Crystal; Symmetry; Functional; Result
TiMn2GaC2; P63/mmc; r2SCAN meta-GGA; "elastic constant (C11) 315 GPa; elastic constant (C12) 69.1 GPa; elastic constant (C13) 99.9 GPa; elastic constant (C33) 328 GPa; elastic constant (C44) 115 GPa"
AuPd15Ti4; P4/mmm, no. 123; r2SCAN meta-GGA; "elastic constant (C11) 265 GPa; elastic constant (C12) 152 GPa; elastic constant (C13) 150 GPa; elastic constant (C33) 262 GPa; elastic constant (C44) 99.3 GPa; elastic constant (C66) 114 GPa"
AlCuGeS4; I-4, no. 82; r2SCAN meta-GGA; "elastic constant (C11) 79.4 GPa; elastic constant (C12) 35.9 GPa; elastic constant (C13) 40.5 GPa; elastic constant (C33) 85.1 GPa; elastic constant (C44) 45.0 GPa; elastic constant (C66) 47.3 GPa"
Ti3NiPd3As4; Pm; r2SCAN meta-GGA; elastic constant (C46) -1.2 GPa
Fe2CoNi8; C2/m; r2SCAN meta-GGA; elastic constant (C46) 5.7 GPa
CoLa4O8; C2/c, no. 15; r²SCAN+U; "elastic constant (C11) 207 GPa; elastic constant (C12) 38.0 GPa; elastic constant (C13) 82.1 GPa; elastic constant (C22) 208 GPa; elastic constant (C23) 82.4 GPa; elastic constant (C33) 216 GPa"
FeIrAl2; I4/mmm; r2SCAN meta-GGA; "elastic constant (C11) 303 GPa; elastic constant (C12) 154 GPa; elastic constant (C13) 124 GPa; elastic constant (C33) 389 GPa; elastic constant (C44) 138 GPa; elastic constant (C66) 149 GPa"
Rh2Mg3Ca2; C2/m, no. 12; r2SCAN meta-GGA; elastic constant (C46) 0.7 GPa
Rh3CoZr4; Pm, no. 6; r2SCAN meta-GGA; "elastic constant (C11) 221 GPa; elastic constant (C12) 145 GPa; elastic constant (C13) 135 GPa; elastic constant (C22) 232 GPa; elastic constant (C23) 116 GPa; elastic constant (C33) 174 GPa"
Zr6CO2N3; C2/m, no. 12; r2SCAN meta-GGA; "elastic constant (C11) 386 GPa; elastic constant (C12) 146 GPa; elastic constant (C13) 161 GPa; elastic constant (C22) 367 GPa; elastic constant (C23) 164 GPa; elastic constant (C33) 373 GPa"
K2Na2Nd4Nb2O13; C2/c; r2SCAN meta-GGA; "elastic constant (C11) 132 GPa; elastic constant (C12) 52.6 GPa; elastic constant (C13) 62.1 GPa; elastic constant (C22) 196 GPa; elastic constant (C23) 49.8 GPa; elastic constant (C33) 161 GPa"
IrRuTe4; P2/m, no. 10; r2SCAN meta-GGA; "elastic constant (C11) 160 GPa; elastic constant (C12) 88.1 GPa; elastic constant (C13) 75.9 GPa; elastic constant (C22) 200 GPa; elastic constant (C23) 62.1 GPa; elastic constant (C33) 216 GPa"
La3PdCu2In3; P-62m; r2SCAN meta-GGA; "elastic constant (C11) 97.6 GPa; elastic constant (C12) 42.3 GPa; elastic constant (C13) 69.3 GPa; elastic constant (C33) 90.9 GPa; elastic constant (C44) 42.5 GPa"
TaIr3Ba4O12; R-3m, no. 166; r2SCAN meta-GGA; "elastic constant (C11) 230 GPa; elastic constant (C12) 89.7 GPa; elastic constant (C13) 103 GPa; elastic constant (C33) 282 GPa; elastic constant (C44) 37.7 GPa; elastic constant (C14) 1.0 GPa"
Li2(OH)I; Pnma; r2SCAN meta-GGA; "elastic constant (C44) 7.7 GPa; elastic constant (C55) 6.3 GPa; elastic constant (C66) 5.5 GPa"
Ru2EuGe2; I4/mmm, no. 139; r2SCAN meta-GGA; "elastic constant (C11) 200 GPa; elastic constant (C12) 78.4 GPa; elastic constant (C13) 69.1 GPa; elastic constant (C33) 144 GPa; elastic constant (C44) 57.5 GPa; elastic constant (C66) 82.4 GPa"
Hf2Zn3In3; Pmmm; r2SCAN meta-GGA; "elastic constant (C11) 174 GPa; elastic constant (C12) 63.7 GPa; elastic constant (C13) 62.2 GPa; elastic constant (C22) 179 GPa; elastic constant (C23) 66.8 GPa; elastic constant (C33) 181 GPa"
SrRuAl4; Pmma; r2SCAN meta-GGA; "elastic constant (C44) 48.0 GPa; elastic constant (C55) 29.6 GPa; elastic constant (C66) 70.6 GPa"
C14H8Mn2MoN12; P-1, no. 2; r²SCAN+rVV10; "elastic constant (C11) 45.3 GPa; elastic constant (C12) 15.5 GPa; elastic constant (C13) 14.3 GPa; elastic constant (C22) 34.6 GPa; elastic constant (C23) 2.2 GPa; elastic constant (C33) 53.5 GPa"
CdHgS2; Pna2_1, no. 33; r²SCAN+rVV10; "elastic constant (C11) 82.6 GPa; elastic constant (C12) 55.0 GPa; elastic constant (C13) 47.8 GPa; elastic constant (C22) 82.0 GPa; elastic constant (C23) 47.7 GPa; elastic constant (C33) 93.9 GPa"
CoMnCaAs2; Cm, no. 8; r2SCAN meta-GGA; "elastic constant (C44) 34.4 GPa; elastic constant (C55) 6.8 GPa; elastic constant (C66) 42.5 GPa; elastic constant (C15) 0.4 GPa; elastic constant (C25) -0.9 GPa; elastic constant (C35) -1.7 GPa"
La2RhGe; P21/m; r2SCAN meta-GGA; "elastic constant (C11) 70.1 GPa; elastic constant (C12) 29.1 GPa; elastic constant (C13) 50.2 GPa; elastic constant (C22) 69.3 GPa; elastic constant (C23) 36.1 GPa; elastic constant (C33) 85.4 GPa"
Mg3TiO8B2; Pmc2_1, no. 26; r2SCAN meta-GGA; "elastic constant (C44) 100 GPa; elastic constant (C55) 43.8 GPa; elastic constant (C66) 52.3 GPa"
Pd9NiTi2; P4/mmm, no. 123; r2SCAN meta-GGA; "elastic constant (C11) 239 GPa; elastic constant (C12) 158 GPa; elastic constant (C13) 158 GPa; elastic constant (C33) 240 GPa; elastic constant (C44) 106 GPa; elastic constant (C66) 108 GPa"
palladous nitrate; P2_1/c, no. 14; r²SCAN+rVV10; "elastic constant (C44) 36.9 GPa; elastic constant (C55) 12.4 GPa; elastic constant (C66) 13.2 GPa; elastic constant (C15) -6.8 GPa; elastic constant (C25) -7.9 GPa; elastic constant (C35) -10.5 GPa"
Ag2SnAsSe4; P1; r2SCAN meta-GGA; "elastic constant (C45) 1.1 GPa; elastic constant (C46) -0.9 GPa; elastic constant (C56) 3.6 GPa"
Fe3NaO5; Pnnm, no. 58; r²SCAN+U; "elastic constant (C11) 249 GPa; elastic constant (C12) 113 GPa; elastic constant (C13) 85.7 GPa; elastic constant (C22) 165 GPa; elastic constant (C23) 68.2 GPa; elastic constant (C33) 277 GPa"
In4AuLa; Cmcm, no. 63; r2SCAN meta-GGA; "elastic constant (C11) 106 GPa; elastic constant (C12) 38.9 GPa; elastic constant (C13) 60.7 GPa; elastic constant (C22) 110 GPa; elastic constant (C23) 43.1 GPa; elastic constant (C33) 88.1 GPa"
C3H6ClNO; P21/c; r²SCAN+rVV10; elastic constant (C46) 1.2 GPa
alpha-VTeO4; -; r²SCAN+U+rVV10; elastic constant (C46) 2.9 GPa
Zn8Pd2Ir; Immm, no. 71; r2SCAN meta-GGA; "elastic constant (C44) 48.4 GPa; elastic constant (C55) 74.3 GPa; elastic constant (C66) 29.2 GPa"
InZn2Hf2; Cmmm, no. 65; r2SCAN meta-GGA; "elastic constant (C44) 74.0 GPa; elastic constant (C55) 92.1 GPa; elastic constant (C66) 86.9 GPa"